Simulation summary

When anti-ThCr2Si2-type BiEr2O2 is calculated with SevenNet-l3i5 (machine-learned potential), the unit cell volume is 200.0 Å³ and the number of formula units Z is 2.

We ran DFT-PBE on Cd4HgTe5 in I-4 and found that its cell volume V is 738.5 Å³ and its number of formula units Z is 2.

When S3Se4TeW4 in Cm is calculated with GFN1-xTB (tight binding) (remark: doubtful: it relaxed to a cell whose proportions differ from the given one's by over 8%), the unit cell volume is 435.9 Å³ and the number of atoms in the cell is 24.

When AlGaIr4Mn2 in P4/mmm is calculated with PET-OMat-S (machine-learned potential), the unit cell volume is 111.5 Å³, the number of formula units Z is 1 and the volume per atom is 13.94 Å³.

We ran HSE12s on CoTeY3 in P21/m and found that its volume of the unit cell is 261.9 Å³ and its number of atoms in the cell is 10.

We ran DFT (LDA) on InMg2N in R-3m and found that its volume of the unit cell (hexagonal axes, Z = 3) is 197.0 Å³ and its volume per atom is 16.42 Å³.

We ran DFT-r2SCAN on CP2Ta3 in R32 and found that its volume of the conventional unit cell (hexagonal axes) is 260.0 Å³ and its number of atoms in the cell is 18.

When AuBi3In2 in Cm is calculated with HSE12s+SOC, the volume of the conventional unit cell is 345.7 Å³ and the number of atoms in the cell is 12.

We ran DFT-r2SCAN on LiNi5P in P4/mmm and found that its volume of the conventional unit cell (7 atoms) is 77.44 Å³.

When Ge11Sn3 in Cm is calculated with DFT-r2SCAN, the cell volume (28 atoms) is 708.8 Å³.

When Au2GeTe4Zn in I-4 is calculated with PET-OMat-S (machine-learned potential), the unit cell volume (Z = 2) is 495.5 Å³.

We ran DFT-r2SCAN on IrNiSi2Sr in I-4m2 and found that its volume of the conventional unit cell is 173.5 Å³ and its number of formula units Z is 2.